First-principles data

Compound, Symmetry, System, Method, Remark, Result
Mg₃Pb₄S₇, "R-3m, no. 166", under 6 GPa pressure, r²SCAN, -, density of states within about 0.4 eV of the Fermi energy 0.049 states/eV per atom
Ni₄Ag₃In₃, "P-3m1, no. 164", "neutral interstitial C atom (Cᵢ), 30-atom supercell", GGA-PBEsol, -, density of states within about 0.4 eV of the Fermi energy 0.541 states/eV per atom
ordered Sn₀.₄Ge₀.₆, "C2/m, no. 12", "substitutional Si on the Ge site (Si(Ge)) (site 2 of 3), 1 out of 18", r²SCAN, "doubtful: the average over energy may be far from the value at the Fermi level itself, and can even change the other way", density of states within about 0.4 eV of the Fermi energy 0.081 states/eV per atom
Nb₂Mn₃Ge, "R-3m, no. 166", -, HSE, -, density of states within about 0.4 eV of the Fermi energy 0.504 states/eV per atom; degree of spin polarisation around E_F -13.14 %; largest atomic spin magnetic moment 2.996 Bohr magnetons